| formula | symmetry | system | method | remark | result |
|---|---|---|---|---|---|
| IrCrGaO$_6$ | P4$_2$nm, No. 102 | - | r²SCAN+U | - | number of 4s electrons per gallium atom in filled states 0.5; occupied Ga 4s band centre relative to the VBM -6.65 eV; number of 4p electrons per gallium atom in filled states 0.7; occupied Ga 4p band centre relative to the VBM -5.09 eV; number of 3d electrons per chromium atom in filled states 4.0; occupied Cr 3d band centre relative to the VBM -2.80 eV |
| InGa4Sb5 | Imm2 | - | DFT-r2SCAN | - | rigidity modulus 32 GPa; elastic modulus (E) 79 GPa |
| HgPb$_2$SSe$_2$ | Cmc2$_1$, No. 36 | - | DFT-r2SCAN | - | volume 28.7 Å3/atom |
| AlGaAg$_2$Te$_4$ | I-4, No. 82 | Si$_{Al}$ | r²SCAN+rVV10 with HSE06 band edges | further charges may be stable | ZPL energy for hole capture by the -1 charge state 1.15 eV; lattice relaxation energy for hole capture by the -1 charge state 0.65 eV; luminescence band maximum for radiative capture of a hole by the defect with charge -1 0.50 eV; 300 K emission peak width (FWHM) for capture of a VBM hole by the -1 charge state 0.43 eV |
| tetragonal LaVO4 | I41/amd | - | DFT-PBEsol | - | softest optical mode frequency at q = 0 (negative if unstable) 80.50 cm⁻¹; κ$_l$,avg (300 K) 7.859 W/m-K; phonon thermal conductivity perpendicular to the c-axis at 300 K 7.057 W/m-K; lattice thermal conductivity κ$_L$ along c at 300 K 9.461 W/m-K; Tr(κ$_L$)/3 at 300 K with zero isotopic mass variance 7.864 W/m-K |
| Nb3Ru | P4/mmm | - | DFT-r2SCAN | - | formation energy per atom -0.25 eV per atom |
| Ni$_7$Mn | Fm-3m, No. 225 | Ni$_{i}$ | DFT-r2SCAN | with the framework broken | binding energy of a single interstitial Ni atom -4.14 eV |
| Tl$_2$TeOF$_4$ | Cmcm, No. 63 | - | r²SCAN+rVV10 | - | electric field gradient V$_{zz}$ at F 9.91 ×10²¹ V/m²; EFG asymmetry parameter η at the F site 0.34 |
| Mg$_5$CuO$_6$ (131) surface | C2/m, No. 12 | - | r²SCAN+U+rVV10 | - | E$_{surf}$ 1.21 J/m^2 |
| MoSi$_2$/AlGaSb$_2$(110) metal-semiconductor junction | - | - | r²SCAN with HSE06 band edges | this method failed a lab check: a barrier's change between two contacts on one III–V crystal; this method failed a lab check: a barrier's change between two nitrides or other such compounds on Si or Ge | Schottky barrier to the conduction band 0.239 eV; Schottky barrier to the valence band 0.609 eV |
| AlNi$_3$Ti$_2$ | Cmmm, No. 65 | - | DFT-r2SCAN | - | unscreened free-carrier plasma energy ħω_p 3.67 eV; minimum unscreened plasma energy over polarizations 2.47 eV; position of the lowest plasmon resonance 16.05 eV; solar absorptance at zero transmittance 46 %; visible transmittance T$_{vis}$ at a film thickness of 10 nm 26 %; spectral width of the hyperbolic regime 0.00 eV |
| thallium silver manganese bromide TlAgMn$_2$Br$_8$ | P-3, no. 147 | - | r²SCAN+U+rVV10 | - | number of 6s electrons per thallium atom in filled states 2.0; occupied Tl 6s band center relative to the Fermi level -3.80 eV; number of 6p electrons per thallium atom in filled states 0.7; number of 4d electrons per silver atom in filled states 9.6; occupied Ag 4d band center relative to the Fermi level -3.90 eV; number of 3d electrons per manganese atom in filled states 5.2 |